crystal, symmetry, functional, remark, result
CrPd3, R-3m, r²SCAN, not the ground state; doubtful, magnetic moment 3.41 μB per formula unit
Ni2In-type MnNiSi, -, DFT-LDA, other calculations of this phase find no net moment, total magnetic moment per formula unit 2.01 μB
ZrTaCo4, F-43m, HSE, -, total spin moment 3.70 μB/formula unit
NaCu3HfSe4, P-43m, r²SCAN, -, magnetic moment 0.00 μB per formula unit
Nd2NiPdO5, P2/m, r²SCAN, 4f moments left out, net magnetic moment 0.00 μB/formula unit
Cr2HfZrN4, P2/m, r²SCAN, another spin order may be lower, net moment per formula unit 4.10 μB
CaAuC4, Pmma, r²SCAN, -, total spin moment 0.00 μB per formula unit
RbTiF5, Imma, r2SCAN+U, -, total magnetic moment 0.00 μB/formula unit
W2RhPt3, Pmn21, r²SCAN, -, total magnetic moment 0.00 μB/formula unit
Fe3Al4, I4/mmm, r²SCAN, the magnetic order is undecided, total magnetic moment 4.16 μB/formula unit
Fe3CoB2, Fmm2, GGA-PBEsol, -, total spin moment per formula unit 5.92 μB
AgNb2Br2F12, P-1, rev-vdW-DF2, -, magnetic moment 0.00 μB per formula unit
D03 Fe3Ni, -, GAM, -, magnetic moment 9.15 μB per formula unit
Cs2Na2TiSe4, P42/mcm, r2SCAN+rVV10, -, magnetic moment per formula unit 0.00 μB
Ac4AsS3, Cmmm, r²SCAN, -, total spin moment 0.00 μB/formula unit
NaLiFeO3, C2/c, r2SCAN+U, -, magnetic moment per formula unit 0.00 μB
VAu, P4/nmm, TM, other calculations of this phase find no net moment, magnetic moment per formula unit 0.77 μB
Li8PtO6, R-3, r²SCAN, -, magnetic moment 0.00 μB per formula unit
MnFe, Cmmm, vdW-DF2, doubtful, net magnetisation per formula unit 0.24 μ_B
FePtNi2, P4/mmm, DFT-LDA, -, magnetic moment 4.53 μB/formula unit
BiGaCl4, Cm, optB86b-vdW, -, magnetic moment 0.00 μB per formula unit
CoCu7, P-6m2, GGA-PBEsol, another spin order may be lower, magnetic moment per formula unit 1.02 μB
SrCu2O2, I41/amd, r2SCAN+rVV10, -, magnetic moment 0.00 μB per formula unit
K2CuAs, Cmcm, r2SCAN+rVV10, -, magnetic moment 0.00 μB per formula unit